[r2SCAN+rVV10] α-copper indium diselenide: ρ = 5.77 g/cm^3, cohesive energy (E_coh) = 3.58 eV per atom, density of states at the Fermi energy = 0.002 per eV per atom; vs measured: density 5.77 g/cm³ (chalcopyrite), cohesive energy 3.239 eV per atom (heat of atomization)